{"formula": "orthorhombic GaAl2N3", "sg": "#71", "xc": "PET-OMAD-S (machine-learned potential)", "unit cell volume (Z = 2) [Å³]": 104.1, "volume per atom [Å³]": 8.675}
{"formula": "rhombohedral CuNa5SbAs", "sg": "#160", "xc": "HSE06", "cell volume (hexagonal axes) [Å³]": 594.6, "number of atoms in the cell": 24}
{"formula": "hexagonal Mg2Ca", "sg": "#191", "xc": "MACE-MPA-0 (machine-learned potential)", "volume of the conventional unit cell [Å³]": 87.50, "number of formula units Z": 1, "volume per atom [Å³]": 29.17}
{"formula": "monoclinic NbTa5", "sg": "#10", "xc": "r²SCAN", "unit cell volume [Å³]": 108.6, "number of formula units Z": 1}